DFT results

At the r2SCAN level, tetragonal LaC2 (I4/mmm) shows a cell volume of 102.6 Å³ and a number of formula units Z of 2.
At the r2SCAN+U level, Na7Ni12O36Te6 (P2) shows a conventional cell volume of 779.0 Å³ and a number of atoms in the cell of 61.
According to PBEsol, Au2Se4SnZn (Ama2) has a unit cell volume (32 atoms) of 822.6 Å³.
According to MACE-MPA-0 (machine-learned potential), C3Ge2Si3Sn2 (R3m) has a unit cell volume (hexagonal axes, 30 atoms) of 515.4 Å³.
According to r2SCAN, K3S2Se2Ta (Fmm2) has a cell volume V of 997.6 Å³ and a number of atoms in the cell of 32.
At the r2SCAN level, C3CaGa (P6/mmm) shows a unit cell volume (10 atoms) of 139.0 Å³ and a volume per atom of 13.90 Å³.
At the SG4 level, AgO2PS2Zn (C2) shows a cell volume of 246.0 Å³, a number of atoms in the cell of 14 and a volume per atom of 17.57 Å³.
According to BEEF-vdW, LaPt3B (P4mm) has a cell volume of 86.38 Å³ and a number of formula units Z of 1.
At the PBE level, ScNbO4 (Pc) shows a unit cell volume of 136.5 Å³, a number of atoms in the cell of 12 and a volume per atom of 11.38 Å³.
According to r2SCAN+U, Rb2MnCl4 (I4/mmm) has a unit cell volume of 415.8 Å³ and a number of formula units Z of 2.
According to PBEsol, Heusler AlCo2V has a unit cell volume of 183.6 Å³ and a number of formula units Z of 4.
At the MACE-MPA-0 (machine-learned potential) level, AsB2In2PSb2 (Amm2) shows a volume of the conventional unit cell of 353.8 Å³, a number of atoms in the cell of 16 and a volume per atom of 22.11 Å³.
According to HSE06, NbO10Ta2V (Pm) has a unit-cell volume (14 atoms) of 236.0 Å³.
According to PBE, CoGa3 (P42/mnm) has a cell volume V (16 atoms) of 254.1 Å³.
At the r2SCAN+U level, NiO5Zr2 (P21/c) shows a unit-cell volume (64 atoms) of 763.5 Å³ and a volume per atom of 11.93 Å³.
At the SG4 level, silicon dioxide (SiO2) (Imma) shows a conventional cell volume (24 atoms) of 271.7 Å³.
At the r2SCAN level, CoGa6Mn (Cmmm) shows a volume of the unit cell (32 atoms) of 508.8 Å³.
At the PBEsol level, NbW5 (Cmmm) shows a unit cell volume of 191.4 Å³ and a number of atoms in the cell of 12.
According to SevenNet-0 (machine-learned potential), AgLaO8SSe (P3m1) has a volume of the unit cell of 197.2 Å³ and a number of atoms in the cell of 12.
At the TM level, AgCo4Sn (F-43m) shows a volume of the conventional unit cell (24 atoms) of 318.9 Å³.
According to GFN1-xTB (tight binding), Pb3Se4Sn (P4/mmm) has a cell volume (8 atoms) of 200.0 Å³.
At the r2SCAN+rVV10 level, Br2Cl6K (C2/c) shows a cell volume (36 atoms) of 1031 Å³ and a volume per atom of 28.64 Å³.
At the r2SCAN+U level, O24SbW7 (P-1) shows a volume of the conventional unit cell of 862.1 Å³ and a number of atoms in the cell of 64.
According to r2SCAN, Ca3NSb (Cmcm) has a unit cell volume (Z = 4) of 476.4 Å³.